DFT results

Ag5CuAu2 (Pmm2) by MACE-MPA-0 (machine-learned potential) => volume of the conventional unit cell (Z = 1) 138.6 Å³
Ru₅Pt₃ (C2/m) by r2SCAN meta-GGA => unit cell volume 226.8 Å³, number of atoms in the cell 16
SrCaInN (Cmcm) by r²SCAN+rVV10 => cell volume (16 atoms) 383.8 Å³, volume per atom 23.99 Å³
rubidium perrhenate (RbReO₄) (I4₁/a) by r2SCAN meta-GGA => unit-cell volume (Z = 4) 450.6 Å³, volume per atom 18.78 Å³
TiSnGe₄O₁₂ (C2) by DFT (PBEsol) => volume of the unit cell (36 atoms) 476.8 Å³, volume per atom 13.24 Å³
Ba₂AuO₂Br (R3̄m) by PET-OMAD-S (machine-learned potential) => volume of the unit cell (hexagonal axes) 476.7 Å³, number of atoms in the cell 18
rock-salt NaBr (Fm-3m) by DFT (PBEsol) => cell volume V (Z = 4) 208.4 Å³
Na₂SrIrO₄ (I4̄m2) by r2SCAN meta-GGA => unit cell volume 225.4 Å³, number of formula units Z 2, volume per atom 14.09 Å³
Y4CS3 (I4/mmm) by r²SCAN+SOC => volume of the conventional unit cell (Z = 2) 322.9 Å³
Ru₃PtAl₄ (R3̄m) by r2SCAN meta-GGA => unit cell volume (hexagonal axes) 321.0 Å³, number of formula units Z 3, volume per atom 13.38 Å³
Mg₃InGaO₆ (R3m) by DFT (PBE) => unit-cell volume (hexagonal axes) 409.6 Å³, number of formula units Z 3
PdCu2Sn4 (R-3m) by r2SCAN meta-GGA => unit cell volume (hexagonal axes) 428.1 Å³, number of formula units Z 3
XeF3 (P21/c) by r²SCAN+rVV10 => volume of the conventional unit cell 282.9 Å³, number of atoms in the cell 16
LiZrSb (P4/nmm) by r²SCAN+D4 => volume of the conventional unit cell 120.7 Å³, number of formula units Z 2, volume per atom 20.11 Å³
ZrNbNi₄Si₄ (P4/mmm) by r2SCAN meta-GGA => conventional cell volume 131.6 Å³, number of atoms in the cell 10
tungsten tetraboride (WB₄) (P6₃/mmc) by SCAN => volume of the unit cell (Z = 2) 81.75 Å³